Calculated properties

formula  symmetry  method  result
Sb2 Sc5 Sn2  Cmce, orthorhombic  DFT-r2SCAN  saturation magnetization 0.065 T; P(E_F) 68 %
Fe5 Si6 V5  Amm2, orthorhombic  DFT-r2SCAN  saturation magnetization 0.29 T; P(E_F) -3 %
Ca2 Mo3 O8  P1̄, triclinic  r²SCAN+U  saturation magnetization 0.13 T
Na4 Pa1 Pu3 S8  R3̄m, rhombohedral  DFT-r2SCAN  saturation magnetization 0.52 T; P(E_F) 100 %
K2TlGdI6  C2  r²SCAN+rVV10  saturation magnetization 0.18 T
Mn1 O6 Rh1 Sn1  P4₂nm, tetragonal  r²SCAN+U  saturation magnetization 0.24 T
Cr1 Mn2 Ru1  Fm3̄m, cubic  DFT-r2SCAN  saturation magnetization 0.86 T; P(E_F) 71 %
Al2 Co1 Ti6  P6̄2m, hexagonal  DFT-r2SCAN  saturation magnetization 0.005 T; P(E_F) 0.0 %